1. Pb0.378Zn0.622S in F-43m, cubic, random solid solution: r2SCAN (remark: The cell didn't keep the structure that is given, since its atoms moved up to 1.4 Å from their sites and it was strained by 6%, so its values are those of a distorted form) ΔE_mix 46.1 meV/atom, interaction parameter of mixing Ω_mix 0.392 eV per shared site, volumetric mass density 5.39 g cm⁻³, deviation from Vegard's law, (V − V_Vegard)/V_Vegard -6.4 %
2. Ni1.5Co0.5MnGa in Fm-3m, cubic, random solid solution: r2SCAN ΔE_mix -38.4 meV/atom, interaction parameter of mixing Ω_mix -0.409 eV per shared site, net spin magnetization 1.30 Bohr magnetons per atom, volumetric mass density 8.39 g cm⁻³, deviation from Vegard's law, (V − V_Vegard)/V_Vegard 1.0 %
3. GaS0.104Se0.896 in P63/mmc, hexagonal, random solid solution: r2SCAN+rVV10 ΔE_mix 1.8 meV/atom, interaction parameter of mixing Ω_mix 0.039 eV per shared site, volumetric mass density 4.91 g cm⁻³, deviation from Vegard's law, (V − V_Vegard)/V_Vegard 0.2 %
4. Lu0.625Gd0.375TaO4 in P2/c, random alloy: r2SCAN ΔE_mix 2.8 meV/atom, interaction parameter of mixing Ω_mix 0.073 eV per shared site, volumetric mass density 9.40 g cm⁻³, deviation from Vegard's law, (V − V_Vegard)/V_Vegard 0.0 %
5. Al0.75Ga1.25O3 in C2/m, monoclinic, random solid solution: r2SCAN ΔE_mix 5.0 meV/atom, interaction parameter of mixing Ω_mix 0.053 eV per shared site, volumetric mass density 5.12 g cm⁻³, deviation from Vegard's law, (V − V_Vegard)/V_Vegard 0.0 %
6. Ag3Sn0.5Sb0.5 in Pmmn, orthorhombic, random solid solution: r2SCAN ΔE_mix -1.4 meV/atom, interaction parameter of mixing Ω_mix -0.023 eV per shared site, volumetric mass density 9.62 g cm⁻³, deviation from Vegard's law, (V − V_Vegard)/V_Vegard 0.0 %
7. Pd3Si0.75P0.25 in Pnma, random alloy: r2SCAN ΔE_mix -0.9 meV/atom, interaction parameter of mixing Ω_mix -0.020 eV per shared site, volumetric mass density 9.93 g cm⁻³, deviation from Vegard's law, (V − V_Vegard)/V_Vegard 0.1 %
8. Sc2S1.5Se1.5 in Fddd, random alloy: r2SCAN ΔE_mix 7.2 meV/atom, interaction parameter of mixing Ω_mix 0.048 eV per shared site, volumetric mass density 3.74 g cm⁻³, deviation from Vegard's law, (V − V_Vegard)/V_Vegard 0.0 %
9. AgAl0.35In0.65Te2 in I-42d, tetragonal, random solid solution: r2SCAN+rVV10 ΔE_mix 2.2 meV/atom, interaction parameter of mixing Ω_mix 0.038 eV per shared site, volumetric mass density 5.75 g cm⁻³, deviation from Vegard's law, (V − V_Vegard)/V_Vegard 0.0 %
10. V3Ge0.25As0.75 in Pm-3n, cubic, random solid solution: r2SCAN ΔE_mix -2.8 meV/atom, interaction parameter of mixing Ω_mix -0.060 eV per shared site, net spin magnetization 0.00 Bohr magnetons per atom, volumetric mass density 7.21 g cm⁻³, deviation from Vegard's law, (V − V_Vegard)/V_Vegard 0.1 %
11. SrSn0.875Zr0.125O3 in I4/mcm, tetragonal, random solid solution: r2SCAN (remark: The cell didn't keep the structure that is given, since the atoms of one kind of site moved 0.38 Å together and its atoms lie 0.29 Å (rms) from their sites, so its values are those of a distorted form) ΔE_mix -9.3 meV/atom, interaction parameter of mixing Ω_mix -0.425 eV per shared site, volumetric mass density 6.24 g cm⁻³, deviation from Vegard's law, (V − V_Vegard)/V_Vegard 0.1 %
12. GdGa0.125Ti0.875O3 in Pnma, orthorhombic, random solid solution: r2SCAN+U ΔE_mix 1.9 meV/atom, interaction parameter of mixing Ω_mix 0.085 eV per shared site, net spin magnetization 1.23 Bohr magnetons per atom, volumetric mass density 7.21 g cm⁻³, deviation from Vegard's law, (V − V_Vegard)/V_Vegard 0.1 %
13. Mg0.643Cd0.357SiAs2 in I-42d, tetragonal, random solid solution: r2SCAN ΔE_mix -0.6 meV/atom, interaction parameter of mixing Ω_mix -0.011 eV per shared site, volumetric mass density 4.11 g cm⁻³, deviation from Vegard's law, (V − V_Vegard)/V_Vegard 0.0 %
14. Zn0.5Fe0.5Ta2O6 in P42/mnm, tetragonal, random solid solution: r2SCAN+U ΔE_mix 0.0 meV/atom, interaction parameter of mixing Ω_mix 0.001 eV per shared site, net spin magnetization 0.00 Bohr magnetons per atom, volumetric mass density 8.28 g cm⁻³, deviation from Vegard's law, (V − V_Vegard)/V_Vegard 0.0 %
15. MgSe0.511Te0.489 in F-43m, cubic, random solid solution: r2SCAN+rVV10 ΔE_mix 15.6 meV/atom, interaction parameter of mixing Ω_mix 0.125 eV per shared site, volumetric mass density 3.59 g cm⁻³, deviation from Vegard's law, (V − V_Vegard)/V_Vegard -0.3 %
16. Cu0.75Ag1.25ZnSiS4 in Pc, monoclinic, random solid solution: r2SCAN ΔE_mix 10.9 meV/atom, interaction parameter of mixing Ω_mix 0.186 eV per shared site, volumetric mass density 4.26 g cm⁻³, deviation from Vegard's law, (V − V_Vegard)/V_Vegard -0.1 %